Simulation summary

Formula & Space group & Functional & ΔE$_{hull}$ [meV/atom] & Cohesive energy E$_c$ [eV per atom] & Theoretical density [g/cc] & ΔE$_f$ with SOC [eV per atom] \\
\hline
PdTe$_2$O$_5$ & C2/c, monoclinic & r2SCAN+rVV10 & 72 & 3.88 & 6.30 & -0.908 \\
Ac$_3$Ta$_2$O$_2$N$_5$ & I4/mmm, tetragonal & r²SCAN & 0.0 & 6.80 & 10.56 & -2.119 \\